First-principles data

BaSr₂S₃ (C2/c, #15) by GAM -> unit cell volume (Z = 4) 725.3 Å³
SrRuSi (P4/nmm) by r²SCAN -> unit cell volume 153.1 Å³, number of atoms in the cell 6
HfZr₂TiO₈ (I4̄2m, #121) by r²SCAN -> unit cell volume (24 atoms) 264.3 Å³
GeTe (R3m, #160) by vdW-DF-cx -> unit cell volume (hexagonal axes) 339.6 Å³, number of formula units Z 6